crystal	space group	functional	bulk modulus [GPa]
YIr3Ga2	P6/mmm	DFT-r2SCAN	195